Calculated properties

monoclinic HfSnSe2Te2 (space group Pm) | r2SCAN+D3(BJ) | density of states within about 0.2 eV of the Fermi energy 0.212 states/eV per atom